| crystal | symmetry | theory | result |
|---|---|---|---|
| orthorhombic Al2CuBa | Cmcm, no. 63 | DFT-r2SCAN | V_zz(Ba) 15.1 ×10²¹ V/m²; electric field gradient asymmetry η at the barium nucleus 0.64; magnitude of the Ba quadrupole coupling constant 86.0 MHz; highest zero-field quadrupole resonance frequency of the Ba nuclei 45.9 MHz; V_zz(Cu) 2.08 ×10²¹ V/m²; electric field gradient asymmetry η at the copper nucleus 0.90 |
| tetragonal Ga2RhNiLa | P4/nmm, no. 129 | DFT-r2SCAN | V_zz(La) 2.42 ×10²¹ V/m²; electric field gradient asymmetry η at the lanthanum nucleus 0.00; magnitude of the La quadrupole coupling constant 12.1 MHz; highest zero-field quadrupole resonance frequency of the La nuclei 2.58 MHz; V_zz(Ni) 3.30 ×10²¹ V/m²; electric field gradient asymmetry η at the nickel nucleus 0.00 |
| orthorhombic GaZn4Au | Imma, no. 74 | DFT-r2SCAN | V_zz(Ga) -9.18 ×10²¹ V/m²; electric field gradient asymmetry η at the gallium nucleus 0.09; magnitude of the Ga quadrupole coupling constant 38.0 MHz; highest zero-field quadrupole resonance frequency of the Ga nuclei 19.0 MHz |
| orthorhombic Pt5LaSi2 | Immm, no. 71 | DFT-r2SCAN | V_zz(La) 7.68 ×10²¹ V/m²; electric field gradient asymmetry η at the lanthanum nucleus 0.56; magnitude of the La quadrupole coupling constant 38.3 MHz; highest zero-field quadrupole resonance frequency of the La nuclei 7.93 MHz; V_zz(Si) 3.69 ×10²¹ V/m²; electric field gradient asymmetry η at the silicon nucleus 0.02 |
| triclinic FeMg2O3 | P-1, no. 2 | r²SCAN+U | V_zz(Mg) -0.24 ×10²¹ V/m²; electric field gradient asymmetry η at the magnesium nucleus 0.43; magnitude of the Mg quadrupole coupling constant 1.16 MHz; highest zero-field quadrupole resonance frequency of the Mg nuclei 0.337 MHz; V_zz(Fe) 18.7 ×10²¹ V/m²; electric field gradient asymmetry η at the iron nucleus 0.25 |
| cubic Sn2K2S3 | I2_13, no. 199 | r²SCAN+rVV10 | V_zz(K) 0.89 ×10²¹ V/m²; electric field gradient asymmetry η at the potassium nucleus 0.00; magnitude of the K quadrupole coupling constant 1.30 MHz; highest zero-field quadrupole resonance frequency of the K nuclei 0.649 MHz; V_zz(Sn) -11.7 ×10²¹ V/m²; electric field gradient asymmetry η at the tin nucleus 0.00 |
| orthorhombic Au6Cu6Sc | Immm, no. 71 | DFT-r2SCAN | V_zz(Sc) 1.42 ×10²¹ V/m²; electric field gradient asymmetry η at the scandium nucleus 0.13; magnitude of the Sc quadrupole coupling constant 7.57 MHz; highest zero-field quadrupole resonance frequency of the Sc nuclei 1.62 MHz |
| tetragonal SnZrTe | I4/mmm, no. 139 | DFT-r2SCAN | V_zz(Zr) -3.43 ×10²¹ V/m²; electric field gradient asymmetry η at the zirconium nucleus 0.00; magnitude of the Zr quadrupole coupling constant 14.6 MHz; highest zero-field quadrupole resonance frequency of the Zr nuclei 4.38 MHz; V_zz(Sn) -18.2 ×10²¹ V/m²; electric field gradient asymmetry η at the tin nucleus 0.41 |
| monoclinic AlH7B2P2O13 | C2/c, no. 15 | DFT-r2SCAN | V_zz(Al) -1.01 ×10²¹ V/m²; electric field gradient asymmetry η at the aluminum nucleus 0.31; magnitude of the Al quadrupole coupling constant 3.57 MHz; highest zero-field quadrupole resonance frequency of the Al nuclei 1.05 MHz; V_zz(B) -0.19 ×10²¹ V/m²; electric field gradient asymmetry η at the boron nucleus 0.54 |
| monoclinic NiCa2IO6 | P2_1/c, no. 14 | r²SCAN+U | V_zz(Ca) -2.35 ×10²¹ V/m²; electric field gradient asymmetry η at the calcium nucleus 0.26; magnitude of the Ca quadrupole coupling constant 2.31 MHz; highest zero-field quadrupole resonance frequency of the Ca nuclei 0.492 MHz; V_zz(Ni) -0.62 ×10²¹ V/m²; electric field gradient asymmetry η at the nickel nucleus 0.53 |
| orthorhombic CrVB4 | Immm, no. 71 | DFT-r2SCAN | V_zz(V) -0.28 ×10²¹ V/m²; electric field gradient asymmetry η at the vanadium nucleus 0.41; magnitude of the V quadrupole coupling constant 0.355 MHz; highest zero-field quadrupole resonance frequency of the V nuclei 0.075 MHz; V_zz(Cr) -2.31 ×10²¹ V/m²; electric field gradient asymmetry η at the chromium nucleus 0.38 |
| orthorhombic InRbTe | Cmcm, no. 63 | r²SCAN+rVV10 | V_zz(Rb) 1.76 ×10²¹ V/m²; electric field gradient asymmetry η at the rubidium nucleus 0.86; magnitude of the Rb quadrupole coupling constant 5.69 MHz; highest zero-field quadrupole resonance frequency of the Rb nuclei 3.18 MHz; V_zz(In) -14.9 ×10²¹ V/m²; electric field gradient asymmetry η at the indium nucleus 0.59 |
| rhombohedral VCu3Te3S | R3m, no. 160 | DFT-r2SCAN | V_zz(Cu) -1.51 ×10²¹ V/m²; electric field gradient asymmetry η at the copper nucleus 0.03; magnitude of the Cu quadrupole coupling constant 8.05 MHz; highest zero-field quadrupole resonance frequency of the Cu nuclei 4.03 MHz; V_zz(V) -1.50 ×10²¹ V/m²; electric field gradient asymmetry η at the vanadium nucleus 0.00 |
| tetragonal Sn3GaRh4La2 | P-4m2, no. 115 | DFT-r2SCAN | V_zz(La) 3.31 ×10²¹ V/m²; electric field gradient asymmetry η at the lanthanum nucleus 0.31; magnitude of the La quadrupole coupling constant 16.5 MHz; highest zero-field quadrupole resonance frequency of the La nuclei 3.50 MHz; V_zz(Ga) -1.35 ×10²¹ V/m²; electric field gradient asymmetry η at the gallium nucleus 0.00 |
| TiSn7O16 | Immm | DFT-r2SCAN | V_zz(Ti) -2.48 ×10²¹ V/m²; electric field gradient asymmetry η at the titanium nucleus 0.74; magnitude of the Ti quadrupole coupling constant 14.8 MHz; highest zero-field quadrupole resonance frequency of the Ti nuclei 2.99 MHz |
| rhombohedral Ag3LaSe3 | R-3, no. 148 | r²SCAN+rVV10 | V_zz(Ag) -2.51 ×10²¹ V/m²; electric field gradient asymmetry η at the silver nucleus 0.76; V_zz(La) 3.19 ×10²¹ V/m²; electric field gradient asymmetry η at the lanthanum nucleus 0.00; magnitude of the La quadrupole coupling constant 15.9 MHz; highest zero-field quadrupole resonance frequency of the La nuclei 3.40 MHz |
| rhombohedral La8Sb4AsSe3 | R-3m, no. 166 | r²SCAN+rVV10 | V_zz(As) -1.38 ×10²¹ V/m²; electric field gradient asymmetry η at the arsenic nucleus 0.00; magnitude of the As quadrupole coupling constant 10.4 MHz; highest zero-field quadrupole resonance frequency of the As nuclei 5.20 MHz; V_zz(Se) -1.91 ×10²¹ V/m²; electric field gradient asymmetry η at the selenium nucleus 0.67 |
| monoclinic NiPSe | P2_1/c, no. 14 | DFT-r2SCAN | V_zz(Ni) 1.58 ×10²¹ V/m²; electric field gradient asymmetry η at the nickel nucleus 0.38; magnitude of the Ni quadrupole coupling constant 6.20 MHz; highest zero-field quadrupole resonance frequency of the Ni nuclei 3.17 MHz; V_zz(P) 7.96 ×10²¹ V/m²; electric field gradient asymmetry η at the phosphorus nucleus 0.28 |
| Sc2Ge | Pnma | DFT-r2SCAN | V_zz(Ge) 7.83 ×10²¹ V/m²; electric field gradient asymmetry η at the germanium nucleus 0.69; magnitude of the Ge quadrupole coupling constant 37.1 MHz; highest zero-field quadrupole resonance frequency of the Ge nuclei 5.94 MHz |
| C6H6AgNO4 | P21/c | r²SCAN+rVV10 | V_zz(Ag) 12.6 ×10²¹ V/m²; electric field gradient asymmetry η at the silver nucleus 0.84; V_zz(N) 3.88 ×10²¹ V/m²; electric field gradient asymmetry η at the nitrogen nucleus 0.03; magnitude of the N quadrupole coupling constant 1.92 MHz; highest zero-field quadrupole resonance frequency of the N nuclei 1.45 MHz |
| Sr2CaPd2 | P4/mbm | DFT-r2SCAN | V_zz(Sr) 4.60 ×10²¹ V/m²; electric field gradient asymmetry η at the strontium nucleus 0.47; magnitude of the Sr quadrupole coupling constant 33.9 MHz; highest zero-field quadrupole resonance frequency of the Sr nuclei 5.55 MHz; V_zz(Ca) 2.11 ×10²¹ V/m²; electric field gradient asymmetry η at the calcium nucleus 0.00 |
| tetragonal Pt6TaMg | P4/mmm, no. 123 | DFT-r2SCAN | V_zz(Mg) 0.31 ×10²¹ V/m²; electric field gradient asymmetry η at the magnesium nucleus 0.00; magnitude of the Mg quadrupole coupling constant 1.50 MHz; highest zero-field quadrupole resonance frequency of the Mg nuclei 0.451 MHz; electric field gradient asymmetry η at the tantalum nucleus 0.00 |
| triclinic Au4Cu7Ge | P-1, no. 2 | DFT-r2SCAN | V_zz(Ge) 15.3 ×10²¹ V/m²; electric field gradient asymmetry η at the germanium nucleus 0.19; magnitude of the Ge quadrupole coupling constant 72.3 MHz; highest zero-field quadrupole resonance frequency of the Ge nuclei 12.0 MHz |
| orthorhombic HfZnBa2S5 | Cmc2_1, no. 36 | r²SCAN+rVV10 | V_zz(Zn) 8.37 ×10²¹ V/m²; electric field gradient asymmetry η at the zinc nucleus 0.35; magnitude of the Zn quadrupole coupling constant 24.7 MHz; highest zero-field quadrupole resonance frequency of the Zn nuclei 7.24 MHz; V_zz(Hf) -17.1 ×10²¹ V/m²; electric field gradient asymmetry η at the hafnium nucleus 0.58 |
| monoclinic Al2Ga3Ag | C2/m, no. 12 | DFT-r2SCAN | V_zz(Ag) -2.10 ×10²¹ V/m²; electric field gradient asymmetry η at the silver nucleus 0.46 |
| hexagonal Pd9Rh3Ta4 | P-6m2, no. 187 | DFT-r2SCAN | V_zz(Rh) -3.26 ×10²¹ V/m²; electric field gradient asymmetry η at the rhodium nucleus 0.97 |
| rhombohedral Ga2CuMgSc4 | R-3m, no. 166 | DFT-r2SCAN | V_zz(Mg) -0.55 ×10²¹ V/m²; electric field gradient asymmetry η at the magnesium nucleus 0.00; magnitude of the Mg quadrupole coupling constant 2.64 MHz; highest zero-field quadrupole resonance frequency of the Mg nuclei 0.792 MHz; V_zz(Cu) 1.97 ×10²¹ V/m²; electric field gradient asymmetry η at the copper nucleus 0.00 |
| monoclinic Th(SO4)2·9H2O | P2_1/m, no. 11 | r²SCAN+rVV10 | V_zz(Th) 8.56 ×10²¹ V/m²; electric field gradient asymmetry η at the thorium nucleus 0.32; magnitude of the Th quadrupole coupling constant 644 MHz; highest zero-field quadrupole resonance frequency of the Th nuclei 190 MHz; V_zz(S) 1.15 ×10²¹ V/m²; electric field gradient asymmetry η at the sulfur nucleus 0.60 |
| orthorhombic CuRh2Mg3 | Cmmm, no. 65 | DFT-r2SCAN | V_zz(Rh) -0.67 ×10²¹ V/m²; electric field gradient asymmetry η at the rhodium nucleus 0.52; V_zz(Cu) 4.91 ×10²¹ V/m²; electric field gradient asymmetry η at the copper nucleus 0.08; magnitude of the Cu quadrupole coupling constant 26.1 MHz; highest zero-field quadrupole resonance frequency of the Cu nuclei 13.1 MHz |
| rhombohedral Bi2In2Pd3 | R-3m, no. 166 | r²SCAN+rVV10 | V_zz(In) 11.0 ×10²¹ V/m²; electric field gradient asymmetry η at the indium nucleus 0.00; magnitude of the In quadrupole coupling constant 205 MHz; highest zero-field quadrupole resonance frequency of the In nuclei 34.2 MHz; V_zz(Bi) 34.3 ×10²¹ V/m²; electric field gradient asymmetry η at the bismuth nucleus 0.00 |
| monoclinic Pd4Ca3Si2 | C2/m, no. 12 | DFT-r2SCAN | V_zz(Si) 2.17 ×10²¹ V/m²; electric field gradient asymmetry η at the silicon nucleus 0.36 |
| trigonal ReRb3O5 | P3_121, no. 152 | DFT-r2SCAN | V_zz(Re) -44.3 ×10²¹ V/m²; electric field gradient asymmetry η at the rhenium nucleus 0.11; magnitude of the Re quadrupole coupling constant 2078 MHz; highest zero-field quadrupole resonance frequency of the Re nuclei 622 MHz |